crystal	space group	system	method	remark	result
Se$_2$Te$_2$Y$_3$	No. 12	-	r2SCAN+rVV10	-	shear modulus G 31.0 GPa; E 77.2 GPa; Poisson's ratio 0.24; volumetric mass density 5.51 g/cc; bulk modulus −V(∂P/∂V) 50.3 GPa; universal anisotropy index A^U 0.78
La$_4$Te$_5$Y	No. 139	-	r2SCAN+rVV10	-	CIELAB lightness L* 51; CIE 1976 a* coordinate 10; b* 13; CIE 1976 a,b chroma 17
IrMo$_3$PtRu	No. 38	+2.4% uniaxial strain along [001], other dimensions held	PET-OMat-S (machine-learned potential)	-	strain energy per atom 9.969 meV atom⁻¹; uniaxial stress (tension positive) 8.465 GPa
C$_{13}$H$_{10}$Br$_2$N$_2$O	No. 15	-	r2SCAN+rVV10	-	N 2p orbital occupancy per atom 3.8; DOS-weighted average of E − E$_{VBM}$ over occupied N 2p states -5.91 eV; Br 4p orbital occupancy per atom 5.0; DOS-weighted average of E − E$_{VBM}$ over occupied Br 4p states -2.44 eV
BiCa$_2$Sb$_2$	No. 71	-	HISS	-	calculated band gap E$_g$ 0.00 eV
Na2NdHoO4	I-4m2	-	r2SCAN meta-GGA	4f levels left out	formation energy relative to the convex hull 12 meV atom⁻¹; volumetric mass density 6.07 g/cc
B$_2$NiPd	No. 31	-	r2SCAN meta-GGA	-	electronic density of states near the Fermi level (within about 0.2 eV) 0.367 states/eV per atom
SnTiY	No. 129	-	r2SCAN meta-GGA	-	magnetic moment on the yttrium atom -0.17 Bohr magnetons; magnetic moment on the titanium atom 0.83 Bohr magnetons